Formula; Symmetry; Theory; Shortest distance from S to its first shell of neighbours [Å]; Longest distance from S to its first shell of neighbours [Å]
NbCaBa2S6; C2/m; r2SCAN meta-GGA; 2.433; 2.742